DFT results

- Ba1 Cl2 Cu2 O6 Te2 [P2$_{1}$]: r2SCAN and HSE06 highest LO frequency of the IR-active modes 750 cm^-1
- Ba3 S2 Se1 [Immm]: r2SCAN and r2SCAN+rVV10 highest LO frequency of the IR-active modes 242 cm^-1
- Ca3 Mn1 Ni1 O6 [R-3c]: r2SCAN+U and HSE06 highest LO frequency of the IR-active modes 690 cm^-1
- Au2 Ba1 Ge1 S2 Se2 [C2]: r2SCAN and r2SCAN+rVV10 highest LO frequency of the IR-active modes 380 cm^-1
- SrGeN2 [I-42d]: r²SCAN highest LO frequency of the IR-active modes 805 cm^-1
- Ba1 N10 Si7 [Pc]: r²SCAN highest LO frequency of the IR-active modes 1227 cm^-1
- In1 Se1 Te1 Y1 [R3m]: r2SCAN and r2SCAN+rVV10 highest LO frequency of the IR-active modes 211 cm^-1
- Ca1 O12 Pt2 Sr7 [R32]: r²SCAN highest LO frequency of the IR-active modes 597 cm^-1
- Ag2 S2 Se2 Si1 Sr1 [C2]: r²SCAN highest LO frequency of the IR-active modes 532 cm^-1
- Fe2 K2 O5 Rb4 [C2/m]: r2SCAN+U and HSE06 highest LO frequency of the IR-active modes 706 cm^-1
- Ag1 B4 F1 O6 [C2]: r²SCAN highest LO frequency of the IR-active modes 1550 cm^-1
- NaYGeO4 [Pnma]: r²SCAN highest LO frequency of the IR-active modes 854 cm^-1
- ordered GaSb$_{0.75}$As$_{0.25}$ [I-42m]: r2SCAN and r2SCAN+rVV10 highest LO frequency of the IR-active modes 255 cm^-1
- Co1 Fe8 O16 Zn3 [P-4m2]: r2SCAN+U and HSE06 highest LO frequency of the IR-active modes 643 cm^-1
- Cu2 O8 Ti3 [C2/m]: r2SCAN and HSE06 highest LO frequency of the IR-active modes 766 cm^-1
- Ir1 Nb1 Sn1 [F-43m]: r²SCAN highest LO frequency of the IR-active modes 239 cm^-1